First-principles data

With DFT-r2SCAN, we obtain for AlSiP [#160] (remark: signs depend on the cell's orientation) an electronic contribution to the electro-optic coefficient r33 of 2.07 pm/V, an electronic contribution to the electro-optic coefficient r13 of -0.25 pm/V, an electronic contribution to the electro-optic coefficient r51 of -0.24 pm/V and an electronic contribution to the electro-optic coefficient r22 of 0.05 pm/V.
With r2SCAN and r2SCAN+rVV10, we obtain for BaZnOTe [P63mc] (remark: signs depend on the cell's orientation) an electronic contribution to the electro-optic coefficient r33 of 1.11 pm/V, an electronic contribution to the electro-optic coefficient r51 of -0.09 pm/V and an electronic contribution to the electro-optic coefficient r13 of -0.07 pm/V.
With r2SCAN and r2SCAN+rVV10, we obtain for ZnInGaTeSe3 [P1] (remark: signs depend on the cell's orientation) an electronic contribution to the electro-optic coefficient r52 of 3.52 pm/V, an electronic contribution to the electro-optic coefficient r41 of 3.49 pm/V, an electronic contribution to the electro-optic coefficient r63 of 3.55 pm/V, an electronic contribution to the electro-optic coefficient r22 of 0.47 pm/V, an electronic contribution to the electro-optic coefficient r43 of 0.35 pm/V and an electronic contribution to the electro-optic coefficient r23 of 0.67 pm/V.
Calculations on KVO6S [#19] with DFT-r2SCAN (remark: signs depend on the cell's orientation) yield an electronic contribution to the electro-optic coefficient r63 of 0.31 pm/V, an electronic contribution to the electro-optic coefficient r41 of 0.36 pm/V and an electronic contribution to the electro-optic coefficient r52 of 0.30 pm/V.
Calculations on VRuAs [F-43m] with DFT-r2SCAN (remark: signs depend on the cell's orientation) yield an electronic contribution to the electro-optic coefficient r41 of -0.14 pm/V.
With DFT-r2SCAN, we obtain for langasite-type BTGS (remark: signs depend on the cell's orientation) an electronic contribution to the electro-optic coefficient r11 of 0.41 pm/V and an electronic contribution to the electro-optic coefficient r41 of 0.00 pm/V.
With r2SCAN and r2SCAN+rVV10, we obtain for W2SeS3 [#6] (remark: signs depend on the cell's orientation) an electronic contribution to the electro-optic coefficient r33 of -0.65 pm/V, an electronic contribution to the electro-optic coefficient r21 of 0.47 pm/V, an electronic contribution to the electro-optic coefficient r62 of 0.47 pm/V, an electronic contribution to the electro-optic coefficient r11 of -0.45 pm/V, an electronic contribution to the electro-optic coefficient r42 of 0.08 pm/V and an electronic contribution to the electro-optic coefficient r51 of 0.05 pm/V.
With r2SCAN and r2SCAN+rVV10, we obtain for WZ indium(III) phosphide (remark: signs depend on the cell's orientation) an electronic contribution to the electro-optic coefficient r33 of -3.49 pm/V, an electronic contribution to the electro-optic coefficient r13 of 1.28 pm/V and an electronic contribution to the electro-optic coefficient r51 of 1.24 pm/V.
Calculations on Se2F [P1] with r2SCAN and r2SCAN+rVV10 (remark: signs depend on the cell's orientation) yield an electronic contribution to the electro-optic coefficient r13 of -3.62 pm/V, an electronic contribution to the electro-optic coefficient r11 of 2.64 pm/V, an electronic contribution to the electro-optic coefficient r53 of 0.58 pm/V, an electronic contribution to the electro-optic coefficient r31 of 0.08 pm/V, an electronic contribution to the electro-optic coefficient r51 of -1.66 pm/V and an electronic contribution to the electro-optic coefficient r12 of -2.08 pm/V.
With DFT-r2SCAN, we obtain for Zn3SeS2 [#9] (remark: signs depend on the cell's orientation) an electronic contribution to the electro-optic coefficient r33 of 1.85 pm/V, an electronic contribution to the electro-optic coefficient r11 of -1.30 pm/V, an electronic contribution to the electro-optic coefficient r62 of 1.30 pm/V, an electronic contribution to the electro-optic coefficient r21 of 1.30 pm/V, an electronic contribution to the electro-optic coefficient r42 of -0.93 pm/V and an electronic contribution to the electro-optic coefficient r51 of -0.92 pm/V.
With DFT-r2SCAN, we obtain for Bi2MgHfO6 [R3] (remark: signs depend on the cell's orientation) an electronic contribution to the electro-optic coefficient r33 of 0.59 pm/V, an electronic contribution to the electro-optic coefficient r13 of 1.13 pm/V, an electronic contribution to the electro-optic coefficient r51 of 1.19 pm/V, an electronic contribution to the electro-optic coefficient r22 of 0.57 pm/V, an electronic contribution to the electro-optic coefficient r11 of 0.20 pm/V and an electronic contribution to the electro-optic coefficient r41 of 0.00 pm/V.
Calculations on ZnCaSrAsP [#36] with DFT-r2SCAN (remark: signs depend on the cell's orientation) yield an electronic contribution to the electro-optic coefficient r23 of -0.27 pm/V, an electronic contribution to the electro-optic coefficient r13 of 0.03 pm/V, an electronic contribution to the electro-optic coefficient r33 of -0.67 pm/V, an electronic contribution to the electro-optic coefficient r42 of -0.26 pm/V and an electronic contribution to the electro-optic coefficient r51 of 0.03 pm/V.
Calculations on CuBaAsS4 [#82] with r2SCAN and r2SCAN+rVV10 (remark: signs depend on the cell's orientation) yield an electronic contribution to the electro-optic coefficient r51 of 10.6 pm/V, an electronic contribution to the electro-optic coefficient r41 of 5.29 pm/V, an electronic contribution to the electro-optic coefficient r13 of 9.13 pm/V and an electronic contribution to the electro-optic coefficient r63 of 4.56 pm/V.
Calculations on HfCaSi2O7 [#5] with DFT-r2SCAN (remark: signs depend on the cell's orientation) yield an electronic contribution to the electro-optic coefficient r41 of 0.36 pm/V, an electronic contribution to the electro-optic coefficient r43 of -0.25 pm/V, an electronic contribution to the electro-optic coefficient r32 of -0.26 pm/V, an electronic contribution to the electro-optic coefficient r52 of 0.36 pm/V, an electronic contribution to the electro-optic coefficient r63 of 0.35 pm/V and an electronic contribution to the electro-optic coefficient r22 of 0.38 pm/V.
With DFT-r2SCAN, we obtain for PbZr3O8 [I-42m] (remark: signs depend on the cell's orientation) an electronic contribution to the electro-optic coefficient r41 of 0.19 pm/V and an electronic contribution to the electro-optic coefficient r63 of 0.17 pm/V.
Calculations on TeSe5 [C2] with r2SCAN and r2SCAN+rVV10 (remark: signs depend on the cell's orientation) yield an electronic contribution to the electro-optic coefficient r22 of -8.86 pm/V, an electronic contribution to the electro-optic coefficient r61 of 7.95 pm/V, an electronic contribution to the electro-optic coefficient r12 of 7.79 pm/V, an electronic contribution to the electro-optic coefficient r63 of 0.73 pm/V, an electronic contribution to the electro-optic coefficient r32 of -0.13 pm/V and an electronic contribution to the electro-optic coefficient r43 of -0.20 pm/V.
With DFT-r2SCAN, we obtain for Ir5Ta4Sb5 [#82] (remark: signs depend on the cell's orientation) an electronic contribution to the electro-optic coefficient r41 of -0.01 pm/V, an electronic contribution to the electro-optic coefficient r63 of -0.01 pm/V, an electronic contribution to the electro-optic coefficient r51 of -0.03 pm/V and an electronic contribution to the electro-optic coefficient r13 of -0.03 pm/V.
Calculations on HfZrO4 (HZO) [#115] with DFT-r2SCAN (remark: signs depend on the cell's orientation) yield an electronic contribution to the electro-optic coefficient r51 of -0.18 pm/V and an electronic contribution to the electro-optic coefficient r13 of -0.16 pm/V.
Calculations on GaZn2AgS4 [#121] with DFT-r2SCAN (remark: signs depend on the cell's orientation) yield an electronic contribution to the electro-optic coefficient r41 of 1.47 pm/V and an electronic contribution to the electro-optic coefficient r63 of 1.45 pm/V.
Calculations on Au2BaGeSe2S2 [#5] with r2SCAN and r2SCAN+rVV10 (remark: signs depend on the cell's orientation) yield an electronic contribution to the electro-optic coefficient r61 of 1.39 pm/V, an electronic contribution to the electro-optic coefficient r63 of -1.72 pm/V, an electronic contribution to the electro-optic coefficient r43 of -1.73 pm/V, an electronic contribution to the electro-optic coefficient r32 of -1.59 pm/V, an electronic contribution to the electro-optic coefficient r22 of 1.57 pm/V and an electronic contribution to the electro-optic coefficient r52 of -1.41 pm/V.